Q: What does r2SCAN+rVV10 give for P2 S6 Th1 (space group P4₂/m)?
A: The hole mass (in the ab plane) is 2.3 m_e and the hole mass (along c) is 6.3 m_e.

Q: What does r2SCAN+rVV10 give for Cl1 K3 Se2 Te1 (space group Amm2)?
A: The volume is 32.7 Å³/atom.

Task: estimate the r2SCAN+rVV10 result for amorphous Si₂₅Sb₁₅Se₆₀ (at.%) (remark: a learned potential made the glass; this method failed its lab check; its conductivities tend to be low).
Answer: Allen-Feldman thermal conductivity (100 K) 0.116 W/(m K), Allen-Feldman thermal conductivity (150 K) 0.125 W/(m K), Allen-Feldman thermal conductivity (200 K) 0.131 W/(m K), Allen-Feldman thermal conductivity (250 K) 0.134 W/(m K), Allen-Feldman thermal conductivity (400 K) 0.139 W/(m K) and Allen-Feldman thermal conductivity (500 K) 0.140 W/(m K)

Task: estimate the hybrid DFT (HSE06) result for Cs3PO4 (space group Pnma).
Answer: theoretical least direct gap 5.19 eV and theoretical band gap with spin-orbit coupling 5.19 eV

Q: What does HSE06+BSE give for Hf1 Lu2 Mg1 O6 (space group R3̄)?
A: The refractive index at 589 nm with excitons is 2.069.

Q: What does hybrid DFT (HSE06) give for O12 V5 (space group C2)?
A: The theoretical least direct gap is 2.03 eV.

Q: What does hybrid DFT (HSE06) give for the random-alloy phase of MgₓZn₁₋ₓTe (x = 0.756) (space group F4̄3m)?
A: The theoretical band gap with spin-orbit coupling is 2.71 eV and the theoretical gap bowing is 0.61 eV.

Task: estimate the r2SCAN+rVV10 result for Te1 Y1 (space group P6̄m2).
Answer: permittivity at 633 nm (ε1) 7.8 and permittivity at 633 nm (ε2) 7.8